crystal; space group; theory; result
Y4BSeS2; Cmmm; r2SCAN+SOC; "unit cell volume 345.7 Å³; number of formula units Z 2"
CrB-type YGe; -; HSE06; "unit cell volume 181.1 Å³; number of atoms in the cell 8"
RhCo; R-3m; PBEsol; unit cell volume (hexagonal axes, 12 atoms) 145.8 Å³
BaGa2As2O7; R32; HSE06; "unit cell volume (hexagonal axes, Z = 3) 626.4 Å³; volume per atom 17.40 Å³"
SrIr2Ge2; I4/mmm; r2SCAN+SOC; unit cell volume (Z = 2) 190.3 Å³
Ba3In2O5Cl2; I4/mmm; r2SCAN; unit cell volume (24 atoms) 454.8 Å³
K2MgSnTe4; I-42m; r2SCAN; "unit cell volume 558.7 Å³; number of atoms in the cell 16"
Ge13Sn3; Cm; GFN1-xTB (tight binding); "unit cell volume 818.4 Å³; number of atoms in the cell 32"
NbS2Cl2; C2/m; PBE+D3(BJ); "unit cell volume 421.0 Å³; number of atoms in the cell 20"
Ga5Ge2; Cmmm; r2SCAN; "unit cell volume (Z = 4) 548.8 Å³; volume per atom 19.60 Å³"
MgZn3Se2Te2; P3m1; LDA; "unit cell volume 205.2 Å³; number of formula units Z 1"
α-AgGaO2; R-3m; r2SCAN; "unit cell volume (hexagonal axes) 143.6 Å³; number of formula units Z 3; volume per atom 11.97 Å³"